Calculated properties

K3OCl in Cmcm | r2SCAN | conventional cell volume: 526.4 Å³ | number of atoms in the cell: 20
Zn4P6N12S in I-43m | r2SCAN | cell volume: 546.5 Å³ | number of formula units Z: 2 | volume per atom: 11.88 Å³
tetragonal SSc5Ta4 in I4/mmm | PBEsol | cell volume V: 405.0 Å³ | number of atoms in the cell: 20
tetragonal La4Zn in I4/mmm | r2SCAN | volume of the conventional unit cell: 329.2 Å³ | number of atoms in the cell: 10
V3CoGaTe8 in R3m | SevenNet-0 (machine-learned potential) | unit cell volume (hexagonal axes): 989.6 Å³ | number of atoms in the cell: 39
tetragonal Cd6MgS8Zn in P-42m | PET-OMat-S (machine-learned potential) | volume of the conventional unit cell: 399.1 Å³ | number of formula units Z: 1 | volume per atom: 24.94 Å³
orthorhombic Ca3CdO4 in Cmmm | r2SCAN | unit-cell volume (Z = 2): 216.6 Å³
rhombohedral B6P in R-3m | r2SCAN | unit cell volume (hexagonal axes): 366.2 Å³ | number of formula units Z: 6